DFT results

[DFT-r2SCAN] CuN₂SnTi₄ (space group P6̄m2, no. 187): n(Sn 5p) per atom summed over filled states = 2.8, centre of gravity of the occupied Sn 5p states with respect to the Fermi energy = -4.30 eV, n(N 2p) per atom summed over filled states = 4.1, centre of gravity of the occupied N 2p states with respect to the Fermi energy = -5.63 eV
[DFT-HSE06] C11H18Cl3N2NbO2 (space group P-1): theoretical band gap = 2.3 eV
[DFT-HSE06] CaO₅V₂ (space group Pmmn, no. 59), In at the vanadium position (In_{V}), sublattice concentration 1/8 (remark: not the ground state): theoretical electronic gap between occupied and empty levels = 1.860 eV, total magnetization of the cell = 6 Bohr magnetons, maximum atom-resolved spin moment = 0.788 Bohr magnetons
[MS-B86bl] marcasite-type N₂Ru: cell volume per atom = 9 Å3/atom
[DFT-r2SCAN] CeNi₄Si (space group Cmmm, no. 65): ε_2^inter(0.5 eV) = 69, ε_2^inter(0.75 eV) = 56, ε_2^inter(1 eV) = 55, ε_2^inter(1.25 eV) = 46, ε_2^inter(1.5 eV) = 35, ε_2^inter(2 eV) = 21
[SevenNet-0 (machine-learned potential)] IrO₄Sr₂ (space group P4/mmm, no. 123): θ_D from the mean sound velocity = 258.1 K
[PBEsol+DMFT] Fe₆PdPt (space group C2/m, no. 12), C2/m configuration: theoretical band gap = 0.0 eV
[r²SCAN and r²SCAN+rVV10] BrSe₂Tl₅ (space group I4/mcm, no. 140): electronic part of the relative permittivity (ε_el) = 11.4, ionic dielectric constant = 26.2, n = 3.38, linear birefringence = 0.057, sub-bandgap reflectance = 0.295, electronic contribution to the polarizability = 44.5 Å³ per formula unit
[r²SCAN+D4] BiGeTe₃ (space group R3̄, no. 148): exfoliation energy (E_exf) = 14.1 meV/Å²
[DFT-HSE06] Cu₄HfPt (space group F4̄3m, no. 216): cell volume per atom = 13 Å3/atom
[DFT-HSE06] monoclinic HfO2 (space group P21/c), Sr on Hf's site next to Ta on Hf's site (remark: the host may rearrange around Sr_Hf–Ta_Hf(+1)): (+/0) level relative to the valence band maximum = 0.62 eV
[r²SCAN with HSE06 band edges] BeSe₂Zn (space group I4̄2d, no. 122), Al at the Be position (Al_{Be}), Δμ at the growth limit of lowest defect ΔH_f: ΔE_f(q = +1) with the Fermi energy at the VBM = -1.53 eV, ΔE_f(q = 0) with the Fermi energy at the VBM = 1.92 eV, ΔE_f(q = -1) with the Fermi energy at the VBM = 4.66 eV
[DFT-r2SCAN] F₆SiSr (space group R3̄m, no. 166): electron density-of-states effective mass = 0.51 m_0, conduction band effective density of states N_c at 300 K = 9.2e+18 cm^-3, energy of the next conduction band above the lowest one = 2.19 eV, effective mass of a hole (m*_h) = 3.0 m_0, m_h* (DOS) = 3.3 m_0, N_v at 300 K = 1.5e+20 cm^-3
[r²SCAN+rVV10] non-crystalline B₂O₃-doped SiO₂ (17.6 mol% B₂O₃) (remark: a learned potential made the glass): gravimetric density = 2.128 g/cc, modulus of elasticity in tension = 52.766 GPa, average cation coordination number = 3.691, mean bond length ⟨d⟩ = 1.558 Å, per-atom formation energy = -2.848 eV per atom
[r²SCAN+rVV10] non-crystalline In₀.₆₁Al₀.₃₉O₁.₅ (remark: a learned potential made the glass): Cahill-Pohl lower limit to the thermal conductivity at 300 K = 1.0 W/m-K, high-temperature minimum thermal conductivity (Cahill model) = 1.1 W/m-K, longitudinal speed of sound = 5.42 km s⁻¹, transverse sound velocity = 2.82 km s⁻¹
[r²SCAN+rVV10] R3̄c AlF₃(112̄0) with an I4/m Ti₅Te₄(110) overlayer: minimum atom–atom distance between film and substrate = 2.21 Å, interface dipole = -0.29 eV